DFT results

Compound	Space group	Functional	Result
akimotoite (magnesium metasilicate)	R-3, #148	r2SCAN	m_n* parallel to the (001) plane 0.40 mₑ; electron effective mass along c 0.43 mₑ
CoMnO4	C2/c, #15	r2SCAN+U	electron effective mass along a 2.1 mₑ; electron effective mass along the b axis 2.2 mₑ
RbLiSO3·2H2O	Cm, #8	r2SCAN	electron effective mass m_e* at 3° from c 0.99 mₑ; electron effective mass along the b axis 2.2 mₑ; CB effective mass m_e* at 3° from the a* direction 4.3 mₑ
Cs2S2O3·H2O	C2/m, #12	r2SCAN	electron effective mass m_e* at 2° from c 3.9 mₑ; electron effective mass along the b axis 9.3 mₑ; CB effective mass m_e* at 2° from the a* direction 9.8 mₑ
CsBa2Ti2F11	I-4m2	r2SCAN+U	m_n* parallel to the (001) plane 29 mₑ
Rb2HgTeS	P2_1/m, #11	r2SCAN+rVV10	electron effective mass along the b axis 0.13 mₑ; CB effective mass m_e* at 2° from the a* direction 0.36 mₑ; electron effective mass m_e* at 2° from c 0.97 mₑ
CaTiV(PO4)3	Cc, #9	r2SCAN+U	electron effective mass along a direction 4° from the reciprocal axis c* 16 mₑ; electron effective mass in a direction tilted 4 degrees from the a axis 22 mₑ; electron effective mass along the b axis 38 mₑ
chalcopyrite silver gallium selenide	I-42d, #122	r2SCAN	m_n* parallel to the (001) plane 0.12 mₑ; electron effective mass along c 0.10 mₑ
Cu2C5NH4SCl	Pc, #7	r2SCAN	electron effective mass along the b axis 1.8 mₑ; effective mass of electrons along the ab-plane normal 2.1 mₑ; electron effective mass along a 3.6 mₑ
ZrSe2Cl12	Fdd2, #43	r2SCAN+rVV10	electron effective mass along the b axis 10 mₑ; electron effective mass along a 12 mₑ; electron effective mass along c 16 mₑ
Li4MnCl6F	I-4m2, #119	r2SCAN+U	m_n* parallel to the (001) plane 1.1 mₑ; electron effective mass along c 1.3 mₑ
Na3Rh3GeO8	R-3m	r2SCAN	m_n* parallel to the (001) plane 0.72 mₑ; electron effective mass along c 1.9 mₑ
Rb2CaYbBi2	P-4m2, #115	r2SCAN+rVV10	m_n* parallel to the (001) plane 0.37 mₑ; electron effective mass along c 0.56 mₑ
C12H12Cu2N2O10	P-1, #2	r2SCAN+rVV10	electron effective mass m_e* at 3° from c 46 mₑ
KSbF5	Cm, #8	r2SCAN	electron effective mass along a 1.3 mₑ; electron effective mass along the b axis 1.6 mₑ; effective mass of electrons along the ab-plane normal 6.4 mₑ
Tl2HgPuSe4	P2/m, #10	r2SCAN+rVV10	electron effective mass m_e* at 7° from c 3.9 mₑ; CB effective mass m_e* at 7° from the a* direction 17 mₑ; electron effective mass along the b axis 24 mₑ
PdInF6	P-1, #2	r2SCAN	electron effective mass m_e* at 11° from c 2.5 mₑ; electron effective mass m_e* (9° off the b-axis) 6.5 mₑ; CB effective mass m_e* at 15° from the a* direction 7.7 mₑ
CsCuZrBr6	C2, #5	r2SCAN+rVV10	electron effective mass along a 2.0 mₑ; electron effective mass along the b axis 4.0 mₑ
C28H20Cl6FeN4	P-1, #2	r2SCAN+rVV10	electron effective mass along an axis tilted 5 degrees from [011] 1.2 mₑ; electron effective mass along an axis tilted 28 degrees from [11−1] 20 mₑ; electron effective mass in a direction tilted 24 degrees from the a axis 40 mₑ
KSmP2S7	P21/c	r2SCAN	electron effective mass along a direction 3° from the reciprocal axis c* 2.9 mₑ; electron effective mass along the b axis 3.6 mₑ; electron effective mass in a direction tilted 3 degrees from the a axis 7.7 mₑ
La2TaO4Cl3	Pmmn	r2SCAN	electron effective mass along a 0.54 mₑ
SrBePF	P4/nmm, #129	r2SCAN	m_n* parallel to the (001) plane 0.41 mₑ; electron effective mass along c 3.9 mₑ
EuYbH2Br2	P4mm, #99	r2SCAN	m_n* parallel to the (001) plane 0.48 mₑ; electron effective mass along c 0.40 mₑ
Cs3NbBr7	Cm, #8	r2SCAN+rVV10	electron effective mass along the b axis 4.3 mₑ; electron effective mass along a 4.7 mₑ